InSe/WSTe heterobilayer by HSE06 with r2SCAN's spin-orbit shift => calculated lower sheet's gap 1.65 eV, calculated upper sheet's gap 2.39 eV
CaI2/HfSSe heterobilayer by HSE06 with r2SCAN's spin-orbit shift => calculated lower sheet's gap 1.41 eV, calculated upper sheet's gap 4.65 eV